First-principles data

According to r2SCAN+rVV10, Br1 La2 Tc2 [P6_3/mmc] has a bare Drude plasma energy of 2.03 eV, a minimum principal-axis bare plasma energy ħω_p,min of 0.57 eV, a lowest-energy plasmon of 10.71 eV, a solar energy absorption of an opaque layer of 52 %, a VLT (10 nm film) of 34 % and a hyperbolic bandwidth of 0.00 eV.

According to r²SCAN, S8 Sc3 Y5 [R-3m] has a bare Drude plasma energy of 6.05 eV, a lowest-energy plasmon of 2.97 eV, an above-plasmon transparency window width of 0.00 eV, a −Re(ε)/Im(ε) at a wavelength of 633 nm of 3.5, a solar energy absorption of an opaque layer of 23 % and a VLT (10 nm film) of 78 %.

At the r²SCAN level, Ca1 Cu4 Sc2 Si4 [Immm] shows a bare Drude plasma energy of 3.35 eV, a minimum principal-axis bare plasma energy ħω_p,min of 1.98 eV, a lowest-energy plasmon of 16.13 eV, a solar energy absorption of an opaque layer of 50 %, a VLT (10 nm film) of 22 % and a hyperbolic bandwidth of 0.00 eV.

According to r²SCAN, B14 Be1 Li1 [Imma] has a bare Drude plasma energy of 2.33 eV, a minimum principal-axis bare plasma energy ħω_p,min of 1.85 eV, a solar energy absorption of an opaque layer of 69 %, a VLT (10 nm film) of 81 %, a hyperbolic bandwidth of 0.00 eV and an avg. Im ε_inter for λ from 800 to 2500 nm of 11.

According to r²SCAN, As3 S1 Sc8 Se4 [R-3m] has a bare Drude plasma energy of 3.92 eV, a minimum principal-axis bare plasma energy ħω_p,min of 3.37 eV, a lowest-energy plasmon of 1.65 eV, an above-plasmon transparency window width of 0.00 eV, a solar energy absorption of an opaque layer of 55 % and a VLT (10 nm film) of 62 %.

At the r²SCAN level, ordered ScSb0.75As0.25 [Cmmm] shows a bare Drude plasma energy of 2.44 eV, a minimum principal-axis bare plasma energy ħω_p,min of 2.31 eV, a lowest-energy plasmon of 15.95 eV, a solar energy absorption of an opaque layer of 56 %, a VLT (10 nm film) of 32 % and a hyperbolic bandwidth of 0.00 eV.

According to r²SCAN, Ca3 Tl5 [Cmcm] has a bare Drude plasma energy of 3.34 eV, a lowest-energy plasmon of 10.33 eV, a −Re(ε)/Im(ε) at a wavelength of 633 nm of 1.1, a solar energy absorption of an opaque layer of 26 %, a VLT (10 nm film) of 30 % and a hyperbolic bandwidth of 0.00 eV.

According to r²SCAN, Ga2 Ir2 Ni1 Zn1 Zr3 [Amm2] has a bare Drude plasma energy of 3.32 eV, a minimum principal-axis bare plasma energy ħω_p,min of 2.02 eV, a lowest-energy plasmon of 16.18 eV, a solar energy absorption of an opaque layer of 43 %, a VLT (10 nm film) of 19 % and a hyperbolic bandwidth of 0.00 eV.

According to r²SCAN, Al1 Hf2 Nb1 [P4/mmm] has a bare Drude plasma energy of 3.77 eV, a minimum principal-axis bare plasma energy ħω_p,min of 3.35 eV, a lowest-energy plasmon of 17.17 eV, a −Re(ε)/Im(ε) at a wavelength of 633 nm of 0.02, a solar energy absorption of an opaque layer of 41 % and a VLT (10 nm film) of 21 %.

According to r²SCAN, Au1 N1 Sc4 Sn1 [Cmcm] has a bare Drude plasma energy of 1.65 eV, a minimum principal-axis bare plasma energy ħω_p,min of 1.52 eV, a lowest-energy plasmon of 13.54 eV, a solar energy absorption of an opaque layer of 52 %, a VLT (10 nm film) of 26 % and a hyperbolic bandwidth of 0.00 eV.

According to r²SCAN, ordered FeCoNiGa0.5Al0.5 [P-4m2] has a bare Drude plasma energy of 6.64 eV, a lowest-energy plasmon of 16.75 eV, a −Re(ε)/Im(ε) at a wavelength of 633 nm of 0.09, a solar energy absorption of an opaque layer of 39 %, a VLT (10 nm film) of 24 % and a hyperbolic bandwidth of 0.00 eV.

At the r²SCAN level, S1 Sc2 Zn1 [Cmcm] shows a bare Drude plasma energy of 3.40 eV, a minimum principal-axis bare plasma energy ħω_p,min of 2.72 eV, a lowest-energy plasmon of 12.38 eV, a −Re(ε)/Im(ε) at a wavelength of 633 nm of 0.72, a solar energy absorption of an opaque layer of 43 % and a VLT (10 nm film) of 49 %.

At the r²SCAN level, Sr4MgZn [P4/mmm] shows a bare Drude plasma energy of 3.42 eV, a minimum principal-axis bare plasma energy ħω_p,min of 3.17 eV, a lowest-energy plasmon of 8.74 eV, a −Re(ε)/Im(ε) at a wavelength of 633 nm of 1.4, a solar energy absorption of an opaque layer of 33 % and a VLT (10 nm film) of 60 %.

According to r²SCAN, La2YRhAl3Si2 [Amm2] has a bare Drude plasma energy of 2.69 eV, a minimum principal-axis bare plasma energy ħω_p,min of 2.31 eV, a lowest-energy plasmon of 14.21 eV, a solar energy absorption of an opaque layer of 49 %, a VLT (10 nm film) of 20 % and a hyperbolic bandwidth of 0.00 eV.

According to r²SCAN, Ag3 Ga4 Pd1 Sr2 [P-4m2] has a bare Drude plasma energy of 5.39 eV, a minimum principal-axis bare plasma energy ħω_p,min of 3.68 eV, a lowest-energy plasmon of 11.67 eV, a −Re(ε)/Im(ε) at a wavelength of 633 nm of 1.4, a solar energy absorption of an opaque layer of 26 % and a VLT (10 nm film) of 38 %.

At the r²SCAN level, Ta2MoZn [P4/mmm] shows a bare Drude plasma energy of 3.61 eV, a lowest-energy plasmon of 21.38 eV, a solar energy absorption of an opaque layer of 42 %, a VLT (10 nm film) of 18 %, a hyperbolic bandwidth of 0.00 eV and an avg. Im ε_inter for λ from 800 to 2500 nm of 37.

According to r2SCAN+rVV10, Sb2 Se1 [P2/m] has a bare Drude plasma energy of 6.95 eV, a minimum principal-axis bare plasma energy ħω_p,min of 6.36 eV, a lowest-energy plasmon of 16.60 eV, a −Re(ε)/Im(ε) at a wavelength of 633 nm of 1.1, a solar energy absorption of an opaque layer of 21 % and a VLT (10 nm film) of 17 %.

At the r²SCAN level, Ir6 Mn1 W1 [P4/mmm] shows a bare Drude plasma energy of 5.42 eV, a minimum principal-axis bare plasma energy ħω_p,min of 4.87 eV, a solar energy absorption of an opaque layer of 34 %, a VLT (10 nm film) of 8 %, a hyperbolic bandwidth of 0.00 eV and an avg. Im ε_inter for λ from 800 to 2500 nm of 49.

According to r²SCAN, Fe1 Zn2 [Cmcm] has a bare Drude plasma energy of 6.27 eV, a minimum principal-axis bare plasma energy ħω_p,min of 5.68 eV, a lowest-energy plasmon of 14.02 eV, a −Re(ε)/Im(ε) at a wavelength of 633 nm of 0.22, a solar energy absorption of an opaque layer of 36 % and a VLT (10 nm film) of 25 %.

At the r²SCAN level, Mg4 Rh3 Zn1 [I4/mmm] shows a bare Drude plasma energy of 4.97 eV, a minimum principal-axis bare plasma energy ħω_p,min of 4.91 eV, a lowest-energy plasmon of 14.53 eV, a −Re(ε)/Im(ε) at a wavelength of 633 nm of 0.79, a solar energy absorption of an opaque layer of 34 % and a VLT (10 nm film) of 33 %.

At the r²SCAN level, YMgNi4 [F-43m] shows a bare Drude plasma energy of 3.58 eV, a lowest-energy plasmon of 8.67 eV, a −Re(ε)/Im(ε) at a wavelength of 633 nm of 0.69, a solar energy absorption of an opaque layer of 37 %, a VLT (10 nm film) of 31 % and an avg. Im ε_inter for λ from 800 to 2500 nm of 53.

At the r²SCAN level, Ni1 Pr1 Si2 [Cmcm] shows a bare Drude plasma energy of 4.60 eV, a minimum principal-axis bare plasma energy ħω_p,min of 3.58 eV, a lowest-energy plasmon of 15.97 eV, a solar energy absorption of an opaque layer of 47 %, a VLT (10 nm film) of 27 % and a hyperbolic bandwidth of 0.00 eV.

At the r²SCAN level, ordered BaZn2Sn0.5Si1.5 [P4mm] shows a bare Drude plasma energy of 3.43 eV, a minimum principal-axis bare plasma energy ħω_p,min of 2.35 eV, a lowest-energy plasmon of 12.55 eV, a solar energy absorption of an opaque layer of 48 %, a VLT (10 nm film) of 20 % and a hyperbolic bandwidth of 0.00 eV.

According to r²SCAN, Ta2Fe3Al [P63/mmc] has a bare Drude plasma energy of 2.01 eV, a minimum principal-axis bare plasma energy ħω_p,min of 1.89 eV, a lowest-energy plasmon of 20.32 eV, a −Re(ε)/Im(ε) at a wavelength of 633 nm of 0.09, a solar energy absorption of an opaque layer of 39 % and a VLT (10 nm film) of 19 %.